Calculated properties

Q: What does HSE06 + spin-orbit coupling give for hole carriers in caesium permanganate (CsMnO₄) (space group Pnma, No. 62) (remark: The holes are so heavy that they may hop rather than move in bands, which the calculation assumes)?
A: The S at carrier concentration 1e+18 cm⁻³ and T = 300 K is 811 μV K⁻¹, the S at carrier concentration 1e+19 cm⁻³ and T = 300 K is 613 μV K⁻¹, the S at carrier concentration 1e+20 cm⁻³ and T = 300 K is 415 μV K⁻¹ and the S at carrier concentration 1e+21 cm⁻³ and T = 300 K is 221 μV K⁻¹.

Q: What does DFT-HSE06 give for a (010)-oriented surface of Ba₂PtPd (space group P2₁/m, No. 11) (6.9 Å film) (remark: doubtful: the gap is so narrow that the bands may be crossed or inverted)?
A: The calculated band gap is 0.10 eV.